Computed values

| crystal | symmetry | method | result |
|---|---|---|---|
| C$_{14}$H$_{12}$F$_2$MnO$_6$ | P2$_1$/c | r2SCAN+rVV10 | electric field gradient (EFG) V$_{zz}$ at manganese nuclei -1.55 ×10²¹ V/m²; EFG asymmetry (Mn) 0.63; modulus of the manganese nuclear quadrupole coupling e²Qq/h 12.4 MHz; highest Mn NQR frequency 3.48 MHz; electric field gradient (EFG) V$_{zz}$ at fluorine nuclei 27.0 ×10²¹ V/m²; EFG asymmetry (F) 0.20 |
| Fr$_2$InBr$_5$ | I4mm | r2SCAN+rVV10 | electric field gradient (EFG) V$_{zz}$ at francium nuclei 8.12 ×10²¹ V/m²; EFG asymmetry (Fr) 0.50; electric field gradient (EFG) V$_{zz}$ at indium nuclei 4.65 ×10²¹ V/m²; EFG asymmetry (In) 0.00; modulus of the indium nuclear quadrupole coupling e²Qq/h 86.9 MHz; highest In NQR frequency 14.5 MHz |